compound	symmetry	functional	result
Ca2Ni	No. 140	DFT (LDA)	unit cell volume 282.3 Å³; number of atoms in the cell 12
La4Cr4O11	No. 13	r2SCAN+U	unit cell volume 468.2 Å³; number of atoms in the cell 38
ZrNbGe2Sb2	No. 99	DFT (r2SCAN)	unit cell volume 120.8 Å³; number of atoms in the cell 6; volume per atom 20.13 Å³
TiO2	No. 152	DFT-PBEsol	unit cell volume 177.3 Å³; number of formula units Z 3
Na3ScO3	Pm-3m	DFT-PBEsol	unit cell volume (Z = 1) 88.73 Å³
Mn7Os	No. 139	SevenNet-0 (machine-learned potential)	unit cell volume (16 atoms) 179.6 Å³; volume per atom 11.23 Å³
TaNiB	P21/m	DFT (r2SCAN)	unit cell volume 195.5 Å³; number of formula units Z 6; volume per atom 10.86 Å³
MgLa2TiO6	P21/c	DFT-PBEsol	unit cell volume (Z = 2) 240.9 Å³
Li2NiO2	No. 166	DFT-PBEsol	unit cell volume (hexagonal axes) 153.7 Å³; number of formula units Z 3
YScV2O8	No. 82	DFT (r2SCAN)	unit cell volume (Z = 2) 266.5 Å³
Nb3Co	No. 223	DFT (r2SCAN)	unit cell volume 130.5 Å³; number of atoms in the cell 8
Tl4SnTeBr4	No. 160	r2SCAN+rVV10	unit cell volume (hexagonal axes, Z = 3) 1058 Å³
K2Hg3Sn2F12	No. 12	DFT (r2SCAN)	unit cell volume (38 atoms) 640.3 Å³
BaSrH3NO6	No. 174	PBE+D3(BJ)	unit cell volume (Z = 1) 148.0 Å³
CdMgSn2O6	No. 146	DFT-PBE	unit cell volume (hexagonal axes) 377.4 Å³; number of formula units Z 3; volume per atom 12.58 Å³
CoGa2	No. 123	DFT-PBEsol	unit cell volume 43.50 Å³; number of atoms in the cell 3
Nb5TcGe4	No. 83	DFT (r2SCAN)	unit cell volume (Z = 1) 163.4 Å³; volume per atom 16.34 Å³
Gd3RuO7	No. 63	DFT-PBEsol	unit cell volume (44 atoms) 564.7 Å³
K3SbO4	No. 121	DFT-PBE	unit cell volume 364.5 Å³; number of atoms in the cell 16
SrSiO3	Pm-3m	DFT (r2SCAN)	unit cell volume (Z = 1) 48.94 Å³; volume per atom 9.787 Å³
CsCl-type LaZn	-	DFT (r2SCAN)	unit cell volume (2 atoms) 52.85 Å³
SrCa2Al	No. 123	DFT (r2SCAN)	unit cell volume 148.0 Å³; number of atoms in the cell 4
Ti4MoCo3	No. 123	MS0	unit cell volume 108.7 Å³; number of atoms in the cell 8; volume per atom 13.59 Å³
HfTi2Zn	No. 123	hybrid DFT (HSE06)	unit cell volume 71.38 Å³; number of formula units Z 1